DFT results

formula & space group & system & functional & remark & result & expt. \\
\hline
F$_2$O$_6$P$_2$S & P$\bar{3}$, No. 147 & - & r2SCAN+D3(BJ) & - & lowest zone-centre optic mode frequency (negative when imaginary) -238.7 1/cm & - \\
Na2AuSb & Cmcm & - & r2SCAN+rVV10 & - & net magnetization 0.00 μ_B/atom & - \\
AuPdSrZn & R3m, No. 160 & - & r2SCAN & - & hyperbolic spectral bandwidth Δ(ħω) 0.00 eV; mean interband ε″ (800–2500 nm) 40 & - \\
Ni$_3$Se$_8$Ta$_2$ & Pbam, No. 55 & - & r2SCAN & - & average energy of the polar longitudinal-optic modes 17 meV & - \\
HW & P6$_3$/mmc, No. 194 & -1.5% isotropic strain within the (0001) plane & HSE06 & - & lowest zone-centre optic mode frequency (negative when imaginary) 150.8 1/cm & - \\
amorphous hafnium silicon oxide (Si/(Hf+Si) = 0.27) & - & - & r2SCAN+rVV10 & a learned potential made the glass & harmonic lattice specific heat C$_V$ at 500 K 0.380 J/g·K; harmonic lattice specific heat C$_V$ at 600 K 0.396 J/g·K & - \\
Ge$_{64}$Pt & R$\bar{3}$m, No. 166 & Na in an interstitial position & a hydrogen-like model (on r2SCAN's band mass) & a hydrogen-like estimate & donor ionization energy 0.00 eV; deepest defect level measured from the nearest band edge 0.00 eV & - \\
Ge$_2$Hf$_2$Ni & C2/m, No. 12 & - & r2SCAN & - & Hf 5d electron count per atom (filled states) 3.2; E$_F$-referenced center of mass of the occupied Hf 5d partial DOS -2.66 eV; Ni 3d electron count per atom (filled states) 8.9; E$_F$-referenced center of mass of the occupied Ni 3d partial DOS -2.56 eV; Ge 4s electron count per atom (filled states) 1.3; E$_F$-referenced center of mass of the occupied Ge 4s partial DOS -9.76 eV & - \\
Pt$_4$Rh$_3$ & Immm, No. 71 & -2.4% [001] uniaxial strain & PET-MAD-S 1.6 (machine-learned potential) & - & mean atomic volume 14.5 Å³ per atom & - \\
Ba$_3$Gd$_4$O$_9$ & R32, No. 155 & - & r2SCAN & - & density ρ 6.94 g/cm3; E$_{compound}$ − E$_{competing}$ phases 33 meV per atom; atomization energy per atom 6.34 eV atom⁻¹ & - \\
I-42d CuInSe2(110) on P-4m2 InGaAs2(112) [zincblende (110)], fit 2 & - & - & HSE06 & not checked against measurements & valence band offset E$_v$(CuInSe$_2$) − E$_v$(InGaAs$_2$) -0.24 eV; conduction band offset E$_c$(CuInSe$_2$) − E$_c$(InGaAs$_2$) -0.09 eV & - \\
NaScTe$_2$ & R$\bar{3}$m, No. 166 & - & a model fitted to full electron-phonon transport (PBEsol, on bands fitted to HSE06's, with spin-orbit coupling) & not converged & maximum p-type power factor (direction-averaged, from a model fitted to full matrix elements) 4.9 μW/(cm K²) & - \\
C8H14O12Sr2 & P21/c & - & r2SCAN+rVV10 & - & shear modulus G 17.1 GPa; E 45.1 GPa; Poisson ratio 0.32; density ρ 2.35 g/cm3; bulk modulus under hydrostatic loading 39.6 GPa; universal anisotropy index A^U 2.2 & - \\
BaCu2O4 & I41/a & holes & r2SCAN with spin–orbit coupling & The undoped crystal's own electrons and holes change the coefficient by 10 μV/K or more up to 10¹⁸ per cm³ at 600 K and up to 10²⁰ at 900 K, and the second set's often at heavier doping and lower temperature too. Those values hang on the gap, and on giving electrons and holes the same relaxation time. r2SCAN usually makes a gap too narrow. HSE06 gives these bands a gap of 2.22 eV; The holes are so heavy that they may hop rather than move in bands, which the calculation assumes & thermoelectric power (TEP) at 900 K with doping of 1e+18 per cubic centimetre 132 μV K⁻¹; thermoelectric power (TEP) at 900 K with doping of 1e+19 per cubic centimetre 332 μV K⁻¹; thermoelectric power (TEP) at 900 K with doping of 1e+20 per cubic centimetre 510 μV K⁻¹; thermoelectric power (TEP) at 900 K with doping of 1e+21 per cubic centimetre 326 μV K⁻¹ & - \\
Fe$_5$Li$_5$O$_{24}$Si$_7$ & P1, No. 1 & - & r2SCAN+U & - & Si–O nearest-neighbor distance 1.59 Å; Fe–O nearest-neighbor distance 1.79 Å; Li–O nearest-neighbor distance 1.86 Å & - \\
enargite AsCu$_3$S$_4$ & - & (100) face, CuAsS$_2$ termination above Cu$_2$S$_2$, from the bulk band edges & HSE06 & - & surface IP 6.02 eV & - \\
H$_6$Li$_2$NiSr & C2/m, No. 12 & - & r2SCAN & - & slope of the VB edge energy vs. temperature at T = 300 K in a fixed cell 0.13 meV/K; shift of the valence band top due to zero-point vibrations in a fixed cell 217 meV; VBM renormalization at 300 K without thermal expansion 234 meV & - \\
Bi$_2$CaO$_9$P$_2$ & Pnma, No. 62 & - & r2SCAN & - & O 2p electron count per atom (filled states) 5.1; centre of gravity of the occupied O 2p states with respect to the top of the valence band -3.17 eV & - \\
Tutton salt Rb$_2$Mn(SeO$_4$)$_2$·6H$_2$O & - & - & r2SCAN+U shifted to the HSE06 gap & - & static index of refraction (electronic only) 1.54; electronic dielectric constant 2.39; refractive index n (λ = 589 nm) 1.56; optical anisotropy Δn in the long-wavelength limit 0.010; refractive-index anisotropy at 589 nm 0.010; Abbe number 60 & size of the birefringence 0.0164 (monoclinic Tutton's salt, single crystal, at 589 nm) \\
CdCl2-type I$_2$Ni & - & - & r2SCAN+U+rVV10 & - & net magnetization 0.00 μ_B/atom & - \\
Na$_3$Pu$_2$SbTe$_6$ & C2/m, No. 12 & - & HSE06 & - & calculated direct band gap 2.00 eV & - \\
NaLiTa2S4 & P-3m1 & -1.5% biaxial strain in the (0001) plane & PBEsol & - & lowest zone-centre optic mode frequency (negative when imaginary) 45.90 1/cm & - \\
P4/nmm BaHI(001) on P-3m1 SnS2(0001) & - & - & r2SCAN+rVV10 & - & work of separation W$_{sep}$ 0.186 J m-2; shortest interatomic distance across the interface 3.70 Å; interface dipole potential step ΔV 0.0407 eV & - \\
Ga$_3$Ge$_4$Pt$_3$ & Im$\bar{3}$m, No. 229 & (111) face & r2SCAN & - & surface energy per unit area 0.65 J m-2 & - \\